Computed values

DFT (r2SCAN) gives mullite-type BiMn2O5 a gain of a non-collinear order over the lowest collinear one of 0.0 meV per magnetic atom, a gain of a non-collinear order with the crystal held of 0.0 meV per magnetic atom, a gain of a non-coplanar order over the lowest flat or collinear one of 0.0 meV per magnetic atom, a gain of the lowest order found, collinear or not, over the try's own of 0.0 meV per magnetic atom, a net moment per magnetic atom with spins free to turn of 0.00 μB and a magnetisation with spins free to turn of 0.00 T.